Computed values

SrBaGe4Sb4 (#10) was studied in vdW-DF3-opt1, where its cell volume V equals 287.6 Å³, its number of formula units Z equals 1 and its volume per atom equals 28.76 Å³.

NaC2O2 (P21/c) was studied in r²SCAN+rVV10, where its unit cell volume (20 atoms) equals 236.0 Å³.

Within PET-MAD-S 1.6 (machine-learned potential), ZnHgSe2 (Cm) is found to have a volume of the conventional unit cell (16 atoms) of 415.5 Å³ and a volume per atom of 25.97 Å³.

Within r²SCAN, the lithium vanadium beryllium hydride LiVBeH5 (#15) is found to have a cell volume V of 257.6 Å³ and a number of formula units Z of 4.

Within GGA-PBEsol, ordered Ta0.5Nb0.5C (#166) is found to have a volume of the conventional unit cell (hexagonal axes) of 131.8 Å³ and a number of atoms in the cell of 12.

Within r²SCAN, the Pt-Ga compound PtGa (#198) is found to have a unit cell volume (8 atoms) of 119.0 Å³.

Within LDA, PbSO (#18) is found to have a unit cell volume (12 atoms) of 242.2 Å³.

BiSb3Te6 (#6) was studied in r²SCAN+D4, where its cell volume V (Z = 1) equals 336.7 Å³.